Ac1 P1 Te1 (space group P2_1/m)
functional: HSE06 hybrid DFT
unit cell volume (Z = 4): 370.3 Å³

As1 Hg2 I1 (space group R3m)
functional: SevenNet-0 (machine-learned potential)
unit cell volume (hexagonal axes): 434.1 Å³
number of formula units Z: 3

As1 La3 S3 (space group Pnma)
functional: r2SCAN+rVV10
unit cell volume (Z = 4): 751.5 Å³
volume per atom: 26.84 Å³

RbCr3Te5 (space group C2/m)
functional: r2SCAN+rVV10
unit cell volume (Z = 4): 1011 Å³

Ba3 Fe1 N5 W1 (space group Cmc2_1)
functional: r2SCAN meta-GGA
unit cell volume (Z = 4): 750.8 Å³

Cu1 F6 Mo1 (space group P6_3/mmc)
functional: PET-OMat-S (machine-learned potential)
unit cell volume (16 atoms): 248.8 Å³

Ga1 Mg1 Ni1 (space group Imma)
functional: r2SCAN meta-GGA
unit cell volume: 172.8 Å³
number of formula units Z: 4

Cd2 Hg1 S2 Se1 (space group P3m1)
functional: Stillinger-Weber (force field)
unit cell volume: 155.1 Å³
number of formula units Z: 1

Ba3 O4 Pd1 (space group Cmcm)
functional: r2SCAN+rVV10
unit cell volume: 609.9 Å³
number of formula units Z: 4

calcium carbonate (space group Imm2)
functional: WC
unit cell volume (Z = 2): 117.4 Å³
volume per atom: 11.74 Å³

ScInSe3 (space group P2/m)
functional: r2SCAN meta-GGA
unit cell volume (Z = 2): 311.6 Å³

Cs2 F1 I3 V1 (space group Immm)
functional: PET-OMat-S (machine-learned potential)
unit cell volume (Z = 2): 541.7 Å³
volume per atom: 38.69 Å³

Ir1 Mo1 (space group P4/mmm)
functional: r2SCAN meta-GGA
unit cell volume: 29.50 Å³
number of formula units Z: 1

Cs1 Hg2 Pb4 (space group Cmmm)
functional: r2SCAN+rVV10
unit cell volume (14 atoms): 465.6 Å³

ZnInGaS4 (space group P3m1)
functional: HSEsol
unit cell volume: 147.0 Å³
number of formula units Z: 1
volume per atom: 21.00 Å³

B2 YIn
functional: DFT (PBEsol)
unit cell volume (2 atoms): 50.82 Å³